Calculations on trilead tetraoxide in Pbam, #55 (-0.5% biaxial strain in the (001) plane) with HSE06 hybrid DFT yield a first-shell Pb bond distance (max.) of 3.175 Å and an ε_zz (z normal to the (001) plane) of 0.165 %.